## SnSi4C3Ge2 (P3m1)
GFN1-xTB (tight binding) results
density of states within about 0.4 eV of the Fermi level: 0.130 states/eV per atom

## V6WSi (Pm-3), neutral Si vacancy, 32-atom cell
DFT (r2SCAN) results
density of states within about 0.4 eV of the Fermi level: 1.018 states/eV per atom

## Fe4CoNi3Pt4 (Imm2)
DFT (PBEsol) results
density of states within about 0.4 eV of the Fermi level: 0.776 states/eV per atom
spin polarisation near the Fermi level: -55.19 %
largest spin moment on one atom: 2.927 μB
energy of mixing from FeCoPt and FeNiPt in the P63/mmc structure: -1.971 meV/atom

## face-centered cubic Ni, Pb substitutional, site fraction 1/27
hybrid DFT (HSE06) results
remark: doubtful: the cells may be in different spin or electronic states, so their differences needn't come from the stated change
density of states within about 0.4 eV of the Fermi level: 0.411 states/eV per atom
spin polarisation near the Fermi level: -56.67 %
net spin moment of the cell: 19.69 μB
largest spin moment on one atom: 0.940 μB

## Co2CuAl3 (P4/mmm), substitutional Mn impurity at the Cu site, site fraction 1/4
DFT (PBEsol) results
density of states within about 0.4 eV of the Fermi level: 0.487 states/eV per atom

## W3Si5C8 (Cm), substitutional Ga impurity at the Si site (site 5 of 5), site fraction 1/10
HSE12s results
density of states within about 0.4 eV of the Fermi level: 0.128 states/eV per atom

## Ca6RhPt (Amm2)
hybrid DFT (HSE06) results
density of states within about 0.4 eV of the Fermi level: 0.482 states/eV per atom

## Ba2Au4AgSi3 (C222)
r²SCAN+SOC results
density of states within about 0.4 eV of the Fermi level: 0.372 states/eV per atom

## PbSn2HgSe4 (Imma), Imma-ordered, unlike-pair fraction 46%
hybrid DFT (HSE06) results
remark: doubtful
density of states within about 0.4 eV of the Fermi level: 0.167 states/eV per atom

## Ta3Pb (I-42m)
HSEsol results
density of states within about 0.4 eV of the Fermi level: 0.410 states/eV per atom

## δ-Pd2Al3, substitutional Cr impurity at the Al site (6-fold site), site fraction 1/27
DFT (LDA) results
density of states within about 0.4 eV of the Fermi level: 0.296 states/eV per atom
spin polarisation near the Fermi level: 15.80 %
net spin moment of the cell: 4.017 μB
largest spin moment on one atom: 3.382 μB

## Au4In3Sn3Sb2 (R3m)
MS1 results
density of states within about 0.4 eV of the Fermi level: 0.415 states/eV per atom

## Ag4In (I4/m), substitutional Li impurity at the Ag site, 6.25% Li doping
DFT (r2SCAN) results
remark: doubtful
density of states within about 0.4 eV of the Fermi level: 0.254 states/eV per atom

## PtRh2S4 (I41/amd), substitutional Se impurity at the S site, site fraction 1/16
DFT (PBEsol) results
density of states within about 0.4 eV of the Fermi level: 0.509 states/eV per atom

## MgSc3Co2 (P4/mmm)
hybrid DFT (HSE06) results
density of states within about 0.4 eV of the Fermi level: 0.356 states/eV per atom
spin polarisation near the Fermi level: 54.84 %
largest spin moment on one atom: 1.613 μB

## Nb2Cr3Mo (R-3m)
DFT (r2SCAN) results
density of states within about 0.4 eV of the Fermi level: 1.054 states/eV per atom
highest zone-centre vibration of the computed cell: 393.6 cm⁻¹
energy of mixing from NbCr2 and NbMo2 in the Fd-3m structure: 25.26 meV/atom